Computed values

IrCoLaP2 in I-4m2 | r2SCAN meta-GGA | log moment slope with log volume: 12.1 | hydrostatic bulk modulus: 120 GPa
BaTb2Mn2O7 in C2/m | r2SCAN+U (remark: 4f moments left out) | log moment slope with log volume: 0.32
Mn4Y3Ge4 in Immm | r2SCAN meta-GGA | log moment slope with log volume: 0.56 | hydrostatic bulk modulus: 86.3 GPa
Ga3Ti7 in C2/m | r2SCAN meta-GGA | log moment slope with log volume: 2.99 | hydrostatic bulk modulus: 109 GPa
NiCeAs in P-6m2 | r2SCAN meta-GGA | log moment slope with log volume: 0.91 | hydrostatic bulk modulus: 99.4 GPa
Fe3Cr2Ge2 in R3m | r2SCAN meta-GGA | log moment slope with log volume: 0.83 | hydrostatic bulk modulus: 112 GPa
Bi2FeZr3Hf3 in P-62m | r2SCAN meta-GGA | log moment slope with log volume: 1.92 | hydrostatic bulk modulus: 110 GPa
BaMnSe3 in C2/c | r2SCAN+rVV10 | log moment slope with log volume: 0.38 | hydrostatic bulk modulus: 43.3 GPa
CoTmC in P4_2/mmc | r2SCAN meta-GGA (remark: 4f moments left out) | log moment slope with log volume: 1.30 | hydrostatic bulk modulus: 141 GPa
Ga2ZnRu4Fe in P4/mmm | r2SCAN meta-GGA | log moment slope with log volume: 1.13 | hydrostatic bulk modulus: 225 GPa
Al8Fe3 in C2/c | r2SCAN meta-GGA | log moment slope with log volume: 5.16 | hydrostatic bulk modulus: 113 GPa
stibivanite-2O (VSb2O5) | r2SCAN+U | log moment slope with log volume: 0.10 | hydrostatic bulk modulus: 23.7 GPa
Ti4ZnSn in C2/m | r2SCAN meta-GGA | log moment slope with log volume: 10.5 | hydrostatic bulk modulus: 113 GPa
MnRh4Ga3 in R-3m | r2SCAN meta-GGA | log moment slope with log volume: 0.24 | hydrostatic bulk modulus: 205 GPa
barium cuprate (BaCuO2) in R-3m | r2SCAN meta-GGA | log moment slope with log volume: 0.12 | hydrostatic bulk modulus: 49.8 GPa [lab value: BaCuO2 (Im-3m): bulk modulus = 114 GPa]
Y12Co6Cu in Im-3 | r2SCAN meta-GGA | log moment slope with log volume: 3.20 | hydrostatic bulk modulus: 50.0 GPa
Pt6CoTi in P4/mmm | r2SCAN meta-GGA | log moment slope with log volume: 0.52 | hydrostatic bulk modulus: 250 GPa
Y2FeAu in P4/mmm | r2SCAN meta-GGA | log moment slope with log volume: 0.74 | hydrostatic bulk modulus: 75.9 GPa
WTiCa2O6 in P2_1/c | r2SCAN+U | log moment slope with log volume: 0.26 | hydrostatic bulk modulus: 187 GPa
YScTe in P4/nmm | r2SCAN+rVV10 | log moment slope with log volume: 0.56 | hydrostatic bulk modulus: 73.2 GPa
Pt3Co13 in P-6m2 | r2SCAN meta-GGA | log moment slope with log volume: 0.50 | hydrostatic bulk modulus: 220 GPa
NiPd2Cu6 in C2/m | r2SCAN meta-GGA | log moment slope with log volume: 2.74 | hydrostatic bulk modulus: 171 GPa
HfTa3Mn4 in P4/mmm | r2SCAN meta-GGA | log moment slope with log volume: 19.0 | hydrostatic bulk modulus: 226 GPa
Cr2PdAg2S6 in C2/m | r2SCAN meta-GGA | log moment slope with log volume: 0.11 | hydrostatic bulk modulus: 28.3 GPa